Task: estimate the r2SCAN+rVV10 result for IO2 (No. 14).
Answer: unit cell volume (24 atoms) 379.7 Å³ and volume per atom 15.82 Å³

Q: What does GGA-PBEsol give for TaRh (No. 123)?
A: The volume of the unit cell (Z = 1) is 30.74 Å³.